At the r2SCAN level, Ga$_3$Ce in P6$_3$/mmc shows a cell volume V of 163.1 Å³ and a number of formula units Z of 2.

At the rev-vdW-DF2 level, Mo$_2$W$_2$Se$_3$Te$_5$ in P3m1 shows a unit cell volume of 281.6 Å³ and a number of formula units Z of 1.

At the r2SCAN+rVV10 level, SnSrBr$_4$ in P2/m shows a unit-cell volume of 211.1 Å³ and a number of atoms in the cell of 6.

At the rMS-RPBEl level, ZrNbFe2 in P4/mmm shows a cell volume of 60.84 Å³ and a number of atoms in the cell of 4.

According to PET-OMAD-S (machine-learned potential), Hg$_3$S$_2$Te in P6$_3$mc has a unit cell volume (Z = 2) of 338.5 Å³.

According to MACE-MPA-0 (machine-learned potential), Pd$_2$Co$_5$Fe in P3m1 has a cell volume V (Z = 1) of 99.03 Å³.

According to r2SCAN, Zn$_2$CdMg$_2$O$_5$ in R3m has a unit cell volume (hexagonal axes) of 378.6 Å³ and a number of formula units Z of 3.

At the r2SCAN level, Al$_4$MgS$_7$ in Pmn2$_1$ shows a cell volume (24 atoms) of 571.4 Å³.

According to r2SCAN, Ti3Pd3GeSi2 in Imm2 has a cell volume of 303.6 Å³ and a number of formula units Z of 2.

According to LDA, θ-CuAl2 in I4/mcm has a volume of the unit cell of 168.5 Å³ and a number of formula units Z of 4.

According to r2SCAN, Ir$_3$MnLa$_2$As$_4$ in P$\bar{4}$m2 has a conventional cell volume of 190.5 Å³ and a number of formula units Z of 1.

At the r2SCAN level, RhSbS4 in I41md shows a cell volume V (24 atoms) of 487.9 Å³ and a volume per atom of 20.33 Å³.

At the PBEsol level, LuScSi2O7 in C2/c shows a unit-cell volume (44 atoms) of 530.0 Å³.

According to PBEsol, LiAuCa in Imm2 has a unit cell volume of 255.6 Å³ and a number of formula units Z of 4.

At the r2SCANh level, AlHg$_{17}$Mg$_{18}$S$_{36}$ in C2 shows a cell volume (Z = 2) of 3465 Å³.

At the PBEsol level, Na3SbAs2I2 in Fmm2 shows a cell volume of 948.6 Å³ and a number of formula units Z of 4.